Computed values

DFT (PBEsol) predicts that tetragonal Pt₃W₂ [I4/mmm] has a unit cell volume (10 atoms) of 150.7 Å³.
MACE-MPA-0 (machine-learned potential) gives hexagonal GaN₆Sc₃Y₂ [P6̄m2] a volume of the unit cell of 174.3 Å³ and a number of formula units Z of 1.
DFT-LDA gives tetragonal rutile O₂V a unit cell volume (6 atoms) of 55.97 Å³ and a volume per atom of 9.329 Å³.
MACE-MPA-0+D3(BJ) (machine-learned potential) predicts that monoclinic ordered SnS₁.₅Se₀.₅ [Cm] has a volume of the unit cell of 276.0 Å³ and a number of atoms in the cell of 12.
DFT (PBE) gives CuPt-ordered As₂GaIn [R3m] a unit cell volume (hexagonal axes) of 320.2 Å³ and a number of formula units Z of 3.
HSE06 hybrid DFT predicts that monoclinic Li₂O₄Sr [C2/m] has a unit cell volume of 157.6 Å³ and a number of atoms in the cell of 14.
DFT (PBEsol) predicts that V2Pd3 [I4/mmm] has a unit cell volume (Z = 2) of 137.9 Å³ and a volume per atom of 13.79 Å³.
DFT-LDA predicts that Ca2Rh [I4/mmm] has a unit-cell volume of 148.0 Å³ and a number of atoms in the cell of 6.
r2SCAN meta-GGA gives HfCu2Si2 [I4/mmm] a unit-cell volume (Z = 2) of 140.2 Å³ and a volume per atom of 14.02 Å³.
DFT (PBE) gives LaScAl2O6 [P4/mmm] a unit cell volume of 103.8 Å³ and a number of atoms in the cell of 10.
r2SCAN meta-GGA predicts that hexagonal BaCuSn [P6₃/mmc] has a unit cell volume (6 atoms) of 181.1 Å³.
r2SCAN meta-GGA predicts that trigonal CuPt₂Si₂Y [P3̄m1] has a volume of the conventional unit cell (Z = 1) of 99.36 Å³.
DFT (PBEsol) predicts that BaMgBi2O5 [Immm] has a conventional cell volume (Z = 2) of 265.1 Å³ and a volume per atom of 14.73 Å³.
r2SCAN meta-GGA predicts that cubic Ge₄Sn₁₉ [I4̄3m] has a volume of the conventional unit cell of 1647 Å³ and a number of atoms in the cell of 46.
r2SCAN+rVV10 predicts that rhombohedral Pt₂RbTe₃ [R3̄m] has a volume of the conventional unit cell (hexagonal axes, Z = 6) of 1103 Å³.
GAM predicts that rhombohedral ordered Cd₀.₄Hg₀.₂Zn₀.₄S [R3m] has a unit cell volume (hexagonal axes) of 739.1 Å³ and a number of atoms in the cell of 30.